Simulation summary

Ga4SiO8 (No. 12), electrons as charge carriers
functional: HSE06 + spin-orbit coupling
thermoelectric power at 900 K and a carrier density of 1e+18 cm⁻³: -493 μV/K
thermoelectric power at 900 K and a carrier density of 1e+19 cm⁻³: -298 μV/K
thermoelectric power at 900 K and a carrier density of 1e+20 cm⁻³: -124 μV/K

AlAg5Sc6 (No. 65)
functional: r2SCAN
density of states at the Fermi level: 0.69 per eV per atom

Na7Al3O8 (P-1), electrons
functional: HSE06 + spin-orbit coupling
thermoelectric power at 600 K and a carrier density of 1e+18 cm⁻³: -477 μV/K
thermoelectric power at 600 K and a carrier density of 1e+19 cm⁻³: -282 μV/K
thermoelectric power at 600 K and a carrier density of 1e+20 cm⁻³: -113 μV/K

AgGa3Al12 (P4/mmm)
functional: r2SCAN
Drude plasma energy ħΩ_p: 8.82 eV
RMS Fermi velocity: 11.3 ×10⁵ m/s
ρ·λ: 7.73 ×10⁻¹⁶ Ω m²
minimum plasma frequency: 7.11 eV
maximum Drude plasma frequency: 9.56 eV
product of resistivity and electron mean free path along the most favourable axis: 6.77 ×10⁻¹⁶ Ω m²

Na3VO4·3H2O (No. 146)
functional: r2SCAN
elastic stiffness constant C11: 77.4 GPa
elastic stiffness constant C12: 27.3 GPa
elastic stiffness constant C13: 30.1 GPa
elastic stiffness constant C33: 95.8 GPa
elastic stiffness constant C44: 28.4 GPa
elastic stiffness constant C14: 1.9 GPa

ZnLa2BaO5 (No. 140)
functional: py-sc-fermi, on r²SCAN's energies with HSE06's band edges
remark: or more
Fermi level position above the valence band edge at 700 K: 1.10 eV

Al40Ba21 (No. 157), neutral point defect v_Ba, Wyckoff 3c, x = 0.33, y = 0, z = 0.32, barium-rich
functional: r2SCAN
formation energy without structural relaxation: 2.08 eV

Al4Ga3P6As (No. 160), +3.6% biaxial strain parallel to (0001)
functional: GW (G0W0 from r²SCAN)
calculated minimum direct energy gap: 2.095 eV

Fe2Co5Pt5 (C2/m)
functional: r2SCAN
Fe-3d N(EF) per eV per Fe atom: 0.50
Co-3d N(EF) per eV per Co atom: 0.79
Pt-5d N(EF) per eV per Pt atom: 0.31

Fd-3m Si(110) on I-42d CuInS2(110)
functional: HSE06
remark: this method missed its lab check
CBO (Si relative to CuInS2): 0.39 eV

Cu4Y3Ca (No. 166)
functional: r2SCAN
distance between the nearest yttrium and copper atoms: 2.93 Å
distance between the nearest calcium and copper atoms: 3.03 Å

Sr2ZrNbO6 (P4/mmm)
functional: r2SCAN
average spin moment ms per Nb site including the moments it induces: 0.56 μB